Computed values

| Compound | Method | Valence-band edge of the film above that of the substrate [eV] | Conduction-band edge of the film above that of the substrate [eV] |
|---|---|---|---|
| R-3m Ca2Pt3O8(0001) on P21/m V2O5(001) | r2SCAN+rVV10 with HSE06 band edges | 1.48 | 1.61 |